Simulation summary

Compound; Symmetry; Case; experimental value; Functional; Remark; Result
BiSBr (bismuth sulfide bromide); P21/m; 2D sheet, 1 monolayer; -; DFT (LDA); -; surface EA 5.51 eV
Sr2SnO2S2; C2/m; -; -; DFT (r2SCAN); -; formation energy -2.14 eV per atom
Cr2F5 (chromium(II,III) fluoride); C2/c; -; -; r2SCAN+U; -; specific heat at constant volume at 298 K 0.716 kJ/(kg K)
NaSrP; P-62m; -; -; r2SCAN+rVV10; -; "average on-site force constant of Na 47 N/m; average on-site force constant of Sr 67 N/m; average on-site force constant of P 75 N/m"
CaCrF5; Immm; -; -; r2SCAN+U; -; "band gap pressure coefficient 16.8 meV/GPa; calculated dE_g/d ln V -1.38 eV; calculated volume deformation potential of the minimum direct band gap -1.40 eV; volume dependence of the magnetic moment, ∂ln m/∂ln V 0.05; bulk modulus (K) 82.3 GPa"
MgWPd6; P4/mmm; -; -; DFT (r2SCAN); -; "C11 320 GPa; C12 88.0 GPa; C13 152 GPa; C33 293 GPa; C44 122 GPa; C66 59.8 GPa"
Nb3Rh on InP(001); -; -; -; r2SCAN with HSE06 band edges; this method failed its lab check; "n-type barrier height 0.34 eV; p-type barrier height 1.00 eV"
Ag2AuSb; I4/mmm; -; -; G0W0 from r2SCAN; -; "τ_e at 2 eV (G₀W₀) 12.9 fs; inelastic mean free path of electrons at 2 eV from one-shot GW 13.7 nm; inelastic mean free path of electrons at 5 eV from one-shot GW 3.1 nm; hot-hole lifetime at 2 eV (G0W0) 12.1 fs; G0W0 hole inelastic mean free path at 2 eV 10.4 nm"
P6422 TaSi2(0001) on Pnma BaCu2S2(001); -; -; -; r2SCAN+rVV10; this method failed a lab check: work of separation; work of separation W_sep 2.26 J/m2
SrNi2Al5; Immm; -; -; r2SCAN, for the best-conducting or the mean polarisation; above a zero of ε1 at 1.89 eV that is too damped to count; lowest plasmon energy ħω_p (highest-conductivity or averaged polarization) 14.36 eV
La2IBr2; C2/m; -; -; r2SCAN+rVV10; -; "plasma energy 2.16 eV; root-mean-square Fermi velocity 3.83 ×10⁵ m/s; figure of merit ρ_0λ 43.4 ×10⁻¹⁶ Ω m²; min. plasma freq. 0.97 eV; maximum Drude plasma frequency 3.10 eV; electrical resistivity times electron mean free path (ρ·λ) for transport along the best axis 24.0 ×10⁻¹⁶ Ω m²"
NaScP2O7 (sodium scandium diphosphate); P21/c; -; -; DFT (r2SCAN); -; "electron DOS mass m_de 14 mₑ; 300 K effective density of conduction-band states N_C 1.3e+21 per cm³; splitting between the lowest and second-lowest conduction bands 0.00 eV; hole mass 3.8 mₑ; m_dh* 3.7 mₑ; N_v at room temperature 1.8e+20 per cm³"
La2CoGaBi; P4/mmm; -; -; r2SCAN+rVV10; -; average imaginary part of the interband relative permittivity (800–2500 nm) 19
GaAl5SbAs5; P3m1; biaxially strained by -1.5% in the (0001) plane; -; SevenNet-0 (machine-learned potential); -; wavenumber of the lowest-lying optical phonon at the Brillouin zone centre (negative if imaginary) 34.39 cm^-1
PdZrF6; R-3; -; -; DFT (r2SCAN); -; "Pugh's ratio B/G 0.73; longitudinal speed of sound 2.81 km s⁻¹; v_t 1.96 km s⁻¹; average acoustic velocity 2.13 km s⁻¹; Debye temperature 254 K; κ_min 0.60 W m-1 K-1"
TlAgMnI4; I-4; -; -; r2SCAN+SOC; -; "magnetocrystalline anisotropy constant 0.45 MJ/m³; magnetic anisotropy ΔE 0.76 meV per magnetic atom"
MgZrAu4; C2/m; -; -; DFT (r2SCAN); -; worst-axis ρ_0λ 23.7 ×10⁻¹⁶ Ω m²
FeAlTiO5; Cmc21; -; -; hybrid DFT (HSE06); -; "clamped-ion dielectric permittivity ε(∞) 4.35; RI 2.08; birefringence Δn 0.119; reflectivity below the band gap 0.124; clamped-ion polarisability 10.9 Å³ per formula unit"
Mg2Co3In; Cmmm; -; -; hybrid DFT (HSE06); doubtful: the run may have ended in a false, metastable or unconverged electronic or spin state; wavenumber of the lowest-lying optical phonon at the Brillouin zone centre (negative if imaginary) -197.9 cm^-1
GaN (gallium(III) nitride); -; substitutional B on the Ga site; -; hybrid DFT (HSE06); -; "net magnetic moment of the defect with charge +1 1 μ_B; net magnetic moment of the defect with charge 0 0 μ_B"
Si3N4 (10-10) [P31c] deposited on SnO2 (100) [P42/mnm]; -; -; -; r2SCAN+rVV10; -; "minimum interfacial distance 1.63 angstrom; interface dipole (ID) 2.18 eV"
sodalite-type tetracalcium trialuminate(110); -; -; -; r2SCAN+U; -; surface energy σ 1.34 J/m2
Zr2AlC; R3m; -; Zr2AlC (P63/mmc): density = 5.3 g/cm³ (theoretical density from lattice parameters); DFT (r2SCAN); -; "density 5.287 g/cc; mean nearest-neighbour (NN) spacing 2.483 angstrom; unit-cell parameter a 3.307 angstrom; c 22.03 angstrom; average nearest-neighbor distance at the 3-coordinate Zr site 2.292 angstrom"
Sr3BiRhO6; R-3c; -; -; DFT (r2SCAN); -; "vibrational Helmholtz energy A_vib at 50 K 49 meV/atom; vibrational Helmholtz energy A_vib at 100 K 47 meV/atom; vibrational Helmholtz energy A_vib at 200 K 34 meV/atom; vibrational Helmholtz energy A_vib at 298 K 12 meV/atom; vibrational Helmholtz energy A_vib at 600 K -94 meV/atom; vibrational Helmholtz energy A_vib at 1000 K -293 meV/atom"
β-magnesium arsenide; P-3m1; -; -; diffusion Monte Carlo on cohesion (with LDA's fixed nodes); -; E_coh (DMC) 2.81 eV per atom
RbHg2(001); Imma; Rb termination above 2 Hg; -; DFT (r2SCAN); -; change in distance of the outermost Rb atoms from the slab midplane on relaxation 0.01 angstrom
Mg6SnO8; Fm-3m; biaxially strained by +1.5% in the (001) plane; -; MACE-MPA-0 (machine-learned potential); -; "strain energy per atom 3.001 meV/atom; avg. in-plane stress (+ = tension) 2.861 GPa"
IrPtZn6; Pmm2; -; -; DFT (r2SCAN); -; "PDOS(E_F) of iridium 5d orbitals per eV per atom of Ir 0.49; PDOS(E_F) of platinum 5d orbitals per eV per atom of Pt 0.20; PDOS(E_F) of zinc 3d orbitals per eV per atom of Zn 0.008"
Li2RuCdH6; Cm; -; -; DFT (r2SCAN); -; electron band mass 0.89 mₑ
LaCuO3; R-3c; -0.5% biaxial strain in the (10-10) plane; -; PET-OMAD-S (machine-learned potential); -; wavenumber of the lowest-lying optical phonon at the Brillouin zone centre (negative if imaginary) 92.97 cm^-1
Hg3Zn4Te7; I-4m2; -; -; TASK; -; electron band mass 0.08 mₑ
AuSn (0001) [P63/mmc] deposited on CdSe (111)A [F-43m]; -; -; -; r2SCAN+rVV10; -; minimum interfacial distance 2.57 angstrom